Computed values

## CdPb3S2Se2 [Pmm2]
PBEsol results
heat of formation: -0.52 eV atom⁻¹

## Sc2Zn3Ge [R-3m]
r2SCAN+SOC results
heat of formation: -0.45 eV atom⁻¹

## Ga₂MoNb₄Ti [No. 115]
r2SCAN results
heat of formation: -0.25 eV atom⁻¹

## Nb5Mn [P4/mmm]
r2SCAN results
heat of formation: 0.04 eV atom⁻¹

## Al₂Ru₃Ti [No. 164]
PBEsol results
heat of formation: -0.72 eV atom⁻¹

## BaBr₆LaNa [No. 143]
MACE-MPA-0 (machine-learned potential) results
heat of formation: -2.15 eV atom⁻¹

## Cl₆PuTl₂ [No. 164]
PBEsol results
heat of formation: -1.46 eV atom⁻¹

## LiSiF5 [C2/c]
r2SCAN results
heat of formation: -3.34 eV atom⁻¹

## Au₂C₂Fe₃Mn [No. 6]
PBEsol results
heat of formation: 0.01 eV atom⁻¹

## BaIn₂Se₅Sr [No. 63]
r2SCAN results
heat of formation: -1.39 eV atom⁻¹

## Mn2CoPb3 [Cmmm]
r2SCAN results
remark: doubtful
heat of formation: 0.13 eV atom⁻¹

## Cu₂GaInSe₂Te₂ [No. 5]
r2SCAN results
heat of formation: -0.44 eV atom⁻¹